DFT results

r2SCAN+rVV10 with HSE06 band edges run on ordered Cd0.8Zn0.2Se (R3m, no. 160), point defect Dy_Cd, site 3a at 0 0 0, in the growth that favours it most finished: formation energy with Fermi level in mid gap = 0.44 eV
HSE run on Ta8Mo (I4/mmm, no. 139) (remark: doubtful: it includes the strain energy of another functional's geometry) finished: formation energy = 0.0 eV/atom
r²SCAN run on ZrNiSi3 (Cmmm, no. 65), at 6 GPa finished: longest distance from Si to its first shell of neighbours = 2.324 Å, change in volume = -3.551 %
r²SCAN run on Ag5Zn4Sn (P4/mmm, no. 123) finished: field gradient Vzz (Sn) = 6.04 ×10²¹ V/m², field gradient's asymmetry (Sn) = 0.00